DFT results

According to PBEsol, LiGeNO (Pmmn, #59) has an atomic volume of 8.7 Å^3/atom.
At the PET-MAD-S 1.6+D3(BJ) (machine-learned potential) level, C8H7ClO2Ru (P-1, #2) shows an atomic volume of 11.5 Å^3/atom.